First-principles data

Within G0W0@r2SCAN, with spin-orbit coupling where it matters, at 300 K, Ag2SiS3 (P21/c) is found to have an electron DOS effective mass (G0W0) of 0.25 m₀.